| compound | symmetry | case | method | remark | result |
|---|---|---|---|---|---|
| IrPtPdSi3 | P4mm | at 20 GPa | PBEsol | - | mean atomic volume 12.7 Å³/atom |
| monoclinic HfO2 | P21/c | F on O's site next to Sc on Hf's site | HSE06 | the host may rearrange around Sc_Hf(+1) | binding energy for Fermi level at the host's own trapped hole's level (energy released on pairing) 0.04 eV |
| InScY₃ | Cmcm, orthorhombic | - | r2SCAN | - | occupation n_4d per Y atom 2.1; E_F-referenced center of mass of the occupied Y 4d partial DOS -1.11 eV; occupation n_3d per Sc atom 1.7; E_F-referenced center of mass of the occupied Sc 3d partial DOS -0.89 eV; occupation n_5s per In atom 1.2; E_F-referenced center of mass of the occupied In 5s partial DOS -5.69 eV |
| BaHfSbP | P4/nmm | - | r2SCAN+rVV10 | - | net spin moment 0.00 μB per atom |